compound & symmetry & method & result \\
\hline
ScB5N6 & P-62m & r2SCAN+D3(BJ) & unit-cell volume (Z = 1) 113.5 Å³ \\
BiMgSeS & R3m & PBEsol & unit-cell volume (hexagonal axes) 267.7 Å³; number of atoms in the cell 12 \\